Formula & Symmetry & Method & Enthalpy of formation [eV per atom] \\
\hline
BaNi4Sn12 & Im-3 & r2SCAN meta-GGA & -0.2 \\
Ba12Pd6Au & Im-3 & r2SCAN meta-GGA & -0.4 \\